First-principles data

At the PBEsol level, Al2SbP (space group P-4m2) shows a volume of the conventional unit cell of 98.23 Å³ and a number of formula units Z of 1.
At the PBE level, Tb2Mg3Ni2 (space group Cmmm) shows a volume of the conventional unit cell (14 atoms) of 305.6 Å³ and a volume per atom of 21.83 Å³.
According to r2SCAN, Li2GeSSe2 (space group Cmc21) has a volume of the conventional unit cell of 544.7 Å³ and a number of formula units Z of 4.
According to r²SCAN+rVV10, Ir4Al2InSn3 (space group Pm) has a volume of the conventional unit cell (10 atoms) of 179.8 Å³ and a volume per atom of 17.98 Å³.
According to PBEsol, V6IrGa (space group Pm-3) has a volume of the conventional unit cell of 105.4 Å³ and a number of formula units Z of 1.
According to PET-OMat-S (machine-learned potential), TiNbCo2Al10 (space group I4/mmm) has a volume of the conventional unit cell (28 atoms) of 432.9 Å³ and a volume per atom of 15.46 Å³.
At the r2SCAN level, BeSeO4 (space group I-4) shows a volume of the conventional unit cell of 154.3 Å³, a number of formula units Z of 2 and a volume per atom of 12.86 Å³.
At the PET-OMat-S (machine-learned potential) level, NaN3 (space group C2/m) shows a volume of the conventional unit cell (8 atoms) of 121.6 Å³ and a volume per atom of 15.20 Å³.